Computed values

TaMnSr2O6 in C2/m, no. 12 by r2SCAN + SOC -> MAE per unit volume 1.18 MJ/m³, E_MAE 0.92 meV per magnetic atom
Mg4Cu2Zn3 in C2/m by r²SCAN -> width of the photon-energy range with hyperbolic dispersion 0.00 eV, avg. Im ε_inter for λ from 800 to 2500 nm 40